* K$_2$Zn$_3$SiP$_4$ in Ibam: HSE06 cell volume (Z = 4) 882.8 Å³, volume per atom 22.07 Å³
* pseudowollastonite (CaSiO$_3$) in C2/c: r2SCAN cell volume (Z = 24) 1583 Å³
* NiTiS2 in P-3m1: r2SCAN cell volume 57.28 Å³, number of atoms in the cell 4
* MgSi5 in P21/m: r2SCAN cell volume (Z = 12) 1426 Å³, volume per atom 19.81 Å³
* Na$_2$Li$_2$V$_4$Se$_5$S$_3$ in Cm: r2SCAN cell volume 543.9 Å³, number of formula units Z 2
* α-MgH$_2$ in P4$_2$/mnm: PBE+D4 cell volume 59.94 Å³, number of formula units Z 2
* B20 PtAl in P2$_1$3: PBEsol cell volume (Z = 4) 115.4 Å³, volume per atom 14.42 Å³
* Zr$_3$Sc$_3$Ru$_2$Rh$_4$ in I4/mmm: HSE06 cell volume (24 atoms) 406.2 Å³
* AlSb in F-43m: WC cell volume (Z = 4) 236.3 Å³
* HfGeO$_4$ in Pmmn: PBE cell volume 147.7 Å³, number of atoms in the cell 12
* FeVO$_4$ in Cc: HSE06 cell volume 253.9 Å³, number of formula units Z 4
* Al$_3$GaO$_4$ in C2: PBEsol cell volume (16 atoms) 205.1 Å³
* Ba2V3O8(OH) in P21/m: r²SCAN+U cell volume (Z = 2) 410.4 Å³, volume per atom 13.68 Å³
* Bi$_3$SbS$_3$Te$_3$ in Cm: PBE+D3(BJ) cell volume 586.2 Å³, number of atoms in the cell 20, volume per atom 29.31 Å³
* Mg5Se3Te2 in Imm2: PET-OMAD-S (machine-learned potential) cell volume 575.9 Å³, number of formula units Z 2
* wurtzite HgS: PBEsol cell volume (Z = 2) 102.2 Å³